DFT results

## CsGaTe2 (C2/c)
r²SCAN+rVV10 results
unit cell volume: 2490 Å³
number of atoms in the cell: 64

## HfTiO4 (P-421m)
DFT (PBE) results
cell volume (12 atoms): 141.0 Å³
volume per atom: 11.75 Å³

## Ni2MgSn (Fm-3m)
DFT (PBEsol) results
volume of the unit cell (16 atoms): 226.1 Å³

## InMg4Na3Si8O22F2 (P1)
DFT (r2SCAN) results
cell volume (40 atoms): 458.0 Å³

## CoLi2SiO4 (P2_1)
r²SCAN+U results
unit-cell volume: 165.0 Å³
number of formula units Z: 2

## PtGeSe (P2_13)
hybrid DFT (HSE06) results
cell volume (12 atoms): 219.3 Å³

## LiCa2SrBa (P4/mmm)
r²SCAN+SOC results
unit-cell volume: 241.2 Å³
number of atoms in the cell: 5

## AuNiZr4 (P4/mcc)
DFT (r2SCAN) results
unit-cell volume (Z = 2): 237.8 Å³